rev-vdW-DF2 predicts that Zr₄N₄BrClI₂ (#42) has a volume of 22.6 Å³/atom.

r2SCAN+SOC gives a neutral missing Se atom (V_Se) in Sc₁₀As₃Se₃ (#189) (32-atom supercell) a D(E) averaged from about 0.4 eV below to about 0.4 eV above EF of 0.786 states/eV per atom.

r²SCAN gives titanium dioxide (#227) a total magnetic moment per atom of 0.00 μB/atom.

r²SCAN predicts that Na5AuO4 (C2/m) (at 600 K) has a phonon thermal conductivity along the a axis of 3.4 W m-1 K-1, a lattice thermal conductivity along the b axis of 2.9 W m-1 K-1 and a c-axis lattice thermal conductivity of 3.5 W m-1 K-1.

HSE gives the (001) surface of Ga₂Zn₃Ag₂ (#12) (13.0 Å slab) (remark: doubtful: it includes the strain energy of another functional's geometry) a specific surface energy of 0.68 J m-2.

r²SCAN gives AlBa₂LiGe₂ (#72) a position of the reflectivity dip of 400 nm and a reflectivity at the dip of 43 %.

r2SCAN+rVV10 gives the (110) surface of Zr₃SiO₈ (#121) a specific surface energy of 1.73 J m-2.

rVV10 predicts that Hf3TeSe (Cmcm) has a D(E) averaged from about 0.4 eV below to about 0.4 eV above EF of 0.513 states/eV per atom, a G_Hill of 30.44 GPa, a Hill-averaged Young's modulus of 76.07 GPa, a highest zone-center phonon frequency of the computed cell of 187.5 1/cm, an alloy formation enthalpy from the I4/mmm parent compounds Hf₃Te₂ and Hf₃Se₂ of 7.417 meV per atom and a Poisson's ratio (Voigt–Reuss–Hill average) of 0.249.

r²SCAN predicts that SrIr2GeAs (I4mm) has a ⟨V_Bader⟩(Sr) of 18.8 Å³, a ⟨V_Bader⟩(Ir) of 21.0 Å³, a ⟨V_Bader⟩(Ge) of 19.1 Å³ and a ⟨V_Bader⟩(As) of 20.1 Å³.

r2SCAN+rVV10 gives C₁₂H₁₀Br₃N₂Sb (#2) a me* (DOS) of 4.0 m_e, a NC (300 K) of 2e+20 cm⁻³, an E_CB2 − E_CB1 of 0.11 eV, an effective mass (holes) of 7.6 m_e, an effective hole mass for density of states calculations of 6.4 m_e and a 300 K effective density of valence-band states NV of 4e+20 cm⁻³.

HSE gives AuPd₃P₈ (#148) a bulk modulus B0 of 151 GPa.

r2SCAN+U gives SrCo2(PO4)2 (P-1) an E above hull of 0.0 meV per atom and a density ρ of 3.71 g cm⁻³.

r2SCAN+U predicts that a neutral missing Lu atom (Va_Lu) in pyrochlore V₂Lu₂O₇ (under lutetium-rich conditions) has a change in total magnetization of -3 μB.

r²SCAN predicts that ZrCu₂TeSeS (#12) has a single-axis rms displacement u_rms (Cu, 298 K) of 0.119 Å, a single-axis rms displacement u_rms (Zr, 298 K) of 0.093 Å, a single-axis rms displacement u_rms (Te, 298 K) of 0.091 Å, a single-axis rms displacement u_rms (Se, 298 K) of 0.100 Å and a single-axis rms displacement u_rms (S, 298 K) of 0.102 Å.

HSE predicts that Hg₄SeS₃ (#38) has an E_form of -0.21 eV atom⁻¹.

GGA-PBEsol predicts that PtCa₅Si₂ (#140) has a shear modulus G of 19 GPa and a Young's modulus of elasticity of 49 GPa.

r2SCAN+rVV10 predicts that cubic cadmium sulfide (110)/tetragonal copper indium diselenide (110) has a VBO (CdS − CuInSe₂) of -1.35 eV. Experimentally, the interface of CdS with CuInSe2 (chalcopyrite) has a valence band offset of 0.8 eV (in size, XPS).

r2SCAN+U gives VTiO₄ (#12) an elastic constant C44 of 54.1 GPa, an elastic constant C55 of 47.8 GPa, an elastic constant C66 of 49.3 GPa, an elastic constant C15 of -3.0 GPa, an elastic constant C25 of -13.2 GPa and an elastic constant C35 of 0.1 GPa.

r2SCAN+rVV10 shifted to the HSE06 gap gives SnGeS2 (Pmc21) a calculated excess of the optical onset over the energy gap of 0.53 eV, an absorption threshold for vertical transitions at α = 10 μm⁻¹ of 2.20 eV, a 589 nm absorption coefficient due to k-conserving transitions of 5.8 per μm and an ideal solar conversion efficiency of a 0.5 micron thick PV cell without phonon-assisted absorption of 17.6 %.

r²SCAN gives Y3MgAl8 (R3m) an Y 4d projected DOS at the Fermi level (states/eV per Y atom) of 1.11 and an Al 3p projected DOS at the Fermi level (states/eV per Al atom) of 0.35.

G0W0 with spin-orbit coupling gives ZnInAsSe (R3m) a calculated band-gap energy of 0.99 eV.

r²SCAN predicts that Na₂KSbF₆ (#146) has a calculated band-gap energy of 5.05 eV.

r²SCAN predicts that the (112̄0) surface of Mo₃V₃Sb₂ (#155) (top layer 2 Sb, then 2 V and, on the other side, top layer 2 Mo, then VMo) has an average surface energy of 2.21 J m-2 and an average tensile surface stress (τ11 + τ22)/2 of 4.1 N/m.

DFT-LDA predicts that InCuPd₂ (#123) has a volume of 14.5 Å³/atom.

rVV10 predicts that PtSnWS₆ (#8) has a lowest ω_opt(Γ) (< 0 if imaginary) of 51.77 1/cm.

r2SCAN+rVV10 predicts that amorphous Al₂O₃–SiO₂ (52.7 mol% Al₂O₃, 47.3 mol% SiO₂) (remark: a learned potential made the glass; this method failed its lab check; its conductivities tend to be low) has a harmonic Allen-Feldman heat conductivity at 300 K of 1.22 W m-1 K-1 and a thermal diffusivity a (T = 300 K) of 0.546 mm²/s.

r²SCAN gives Mn₂BaPN (#63) a total magnetic moment per atom of 0.00 μB/atom.

r2SCAN+rVV10 gives BiLa₄Te₃ (#65) an ε′(633 nm) of 4.6 and an ε2 at 633 nm of 4.9.

PBE0 gives a nitrogen–boron divacancy (V_N–V_B) in cubic boron nitride (remark: v_N can rearrange into a lower defect) an Eb (V_B⁰ + V_N²⁺ ⇌ (V_B-V_N)²⁺, positive means attraction) of 3.13 eV, an Eb (V_B⁰ + V_N⁺ ⇌ (V_B-V_N)⁺, positive means attraction) of 2.62 eV, an Eb (V_B⁻ + V_N⁺ ⇌ (V_B-V_N)⁰, positive means attraction) of 3.05 eV and an Eb (V_B²⁻ + V_N⁺ ⇌ (V_B-V_N)⁻, positive means attraction) of 3.47 eV.

r2SCAN+rVV10 predicts that the (100) surface of lead diselenide (#205) has a specific surface energy of 0.26 J m-2.

r²SCAN predicts that Zr₂SiAsS₂ (#115) has an ε2^inter(3 eV) of 12 and an ε2^inter(5 eV) of 13.

HSE gives InTl₃K₂Cl₆ (#12) a calculated band-gap energy of 3.06 eV.